At the r2SCAN meta-GGA level, At₃Na₇O₂ (I4/mmm) shows a volume per atom of 24.1 Å3/atom.